[a learned potential, harmonic, on a structure that the potential relaxed and DFT didn't] NaLiN₂O₆ (R3̄, rhombohedral), element: Li: upper edge divided by lower edge of the lowest-frequency gap in the phonon spectrum computed with a machine-learning force field (1 without a gap) = 1.74, vibrational zero-point energy calculated with a machine learning force field = 99.4 meV/atom, harmonic lattice entropy at 298 K from ML force field phonons = 190 J/(mol K), MLIP-predicted mean lithium phonon frequency = 279 cm⁻¹, √⟨u²⟩ per Cartesian direction for Li at T = 298 K (machine-learned force field) = 0.155 Å
[PET-OMAD-S (machine-learned potential)] TaNbC₂ (R3̄m, rhombohedral): frequency of the lowest Γ-point optical mode (negative values denote imaginary frequencies) = 97.62 cm⁻¹, mean linear thermal expansivity at 300 K = 6.896 10⁻⁶/K, in-plane (⊥ c) coefficient of linear thermal expansion at 300 K = 7.928 10⁻⁶/K, linear thermal expansion coefficient parallel to the c axis at 300 K = 4.832 10⁻⁶/K, macroscopic Grüneisen parameter at 300 K = 2.127, heat capacity at 300 K under constant pressure = 75.64 J/(mol K)
[PET-OMAD-S (machine-learned potential)] SiGeO4 (I41md): mean linear thermal expansivity at 300 K = 5.525 10⁻⁶/K, macroscopic Grüneisen parameter at 300 K = 1.327, heat capacity at 300 K under constant pressure = 96.06 J/(mol K), entropy (298.15 K) = 67.92 J/(mol K)
[PBEsol] L12 Pt₃Sn, 12 GPa: frequency of the lowest Γ-point optical mode (negative values denote imaginary frequencies) = 105.8 cm⁻¹, mean linear thermal expansivity at 300 K = 8.238 10⁻⁶/K, macroscopic Grüneisen parameter at 300 K = 2.761, heat capacity at 300 K under constant pressure = 99.28 J/(mol K), entropy (298.15 K) = 160.84 J/(mol K)
[PBEsol, quasi-harmonic to first order, at constant pressure, with the electrons' part, if any] Tm₂Cd₅Zn₂ (C2/m, monoclinic): constant-pressure heat capacity at 300 K calculated with PBEsol = 229.5 J/(mol K)
[PET-OMAD-S (machine-learned potential)] B₂AlAs₃ (I4̄m2, tetragonal): frequency of the lowest Γ-point optical mode (negative values denote imaginary frequencies) = 103.5 cm⁻¹, mean linear thermal expansivity at 300 K = 4.579 10⁻⁶/K, in-plane (⊥ c) coefficient of linear thermal expansion at 300 K = -1.679 10⁻⁶/K, linear thermal expansion coefficient parallel to the c axis at 300 K = 17.09 10⁻⁶/K, macroscopic Grüneisen parameter at 300 K = 0.724, heat capacity at 300 K under constant pressure = 117.24 J/(mol K)
[PET-OMAD-S (machine-learned potential)] GaAlN2 (R-3m): frequency of the lowest Γ-point optical mode (negative values denote imaginary frequencies) = 197.8 cm⁻¹, mean linear thermal expansivity at 300 K = 8.143 10⁻⁶/K, in-plane (⊥ c) coefficient of linear thermal expansion at 300 K = 9.140 10⁻⁶/K, linear thermal expansion coefficient parallel to the c axis at 300 K = 6.149 10⁻⁶/K, macroscopic Grüneisen parameter at 300 K = 1.802, heat capacity at 300 K under constant pressure = 74.04 J/(mol K)
[PBEsol] CaMoO₄ (calcium molybdate) (I4₁/amd, tetragonal): frequency of the lowest Γ-point optical mode (negative values denote imaginary frequencies) = 69.53 cm⁻¹, mean linear thermal expansivity at 300 K = 7.947 10⁻⁶/K, macroscopic Grüneisen parameter at 300 K = 0.864, heat capacity at 300 K under constant pressure = 115.26 J/(mol K), entropy (298.15 K) = 135.96 J/(mol K) [experiment: CaMoO4 (I41/a): Grüneisen parameter = 0.884 (293 K, Hill average from single-crystal elastic constants), standard entropy = 28.6 cal/(mol K) (298 K); CaMoO4 (scheelite, I41/a): linear thermal expansion coefficient = 15.9 10⁻⁶/K (polycrystal, 298 to 1123 K, dilatometry); CaMoO4 (tetragonal, I41/a): heat capacity = 115 J/(mol K)]